Task: estimate the r²SCAN result for Zr3IrGa3 (Cmcm, no. 63).
Answer: Drude plasma frequency 3.40 eV, r.m.s. Fermi speed 3.84 ×10⁵ m/s, ρλ 18.3 ×10⁻¹⁶ Ω m², ħω_p,min 2.73 eV, maximum Drude plasma frequency 4.19 eV and electrical resistivity times electron mean free path (ρ·λ) for transport along the best axis 12.5 ×10⁻¹⁶ Ω m²

Q: What does r²SCAN give for Ca2Cu2Ga (C2/c, no. 15)?
A: The Drude plasma frequency is 3.58 eV, the r.m.s. Fermi speed is 4.14 ×10⁵ m/s, the ρλ is 17.4 ×10⁻¹⁶ Ω m², the ħω_p,min is 2.91 eV, the maximum Drude plasma frequency is 4.56 eV and the electrical resistivity times electron mean free path (ρ·λ) for transport along the best axis is 11.5 ×10⁻¹⁶ Ω m².